ordered AgSe₀.₅S₁.₅ (Cc, monoclinic)
functional: r2SCAN
B/G ratio: 2.78
v_l: 3.10 km s⁻¹
shear-wave speed c_s: 1.53 km s⁻¹
average acoustic velocity: 1.71 km s⁻¹
Θ_D: 181 K
minimum lattice thermal conductivity: 0.43 W m⁻¹ K⁻¹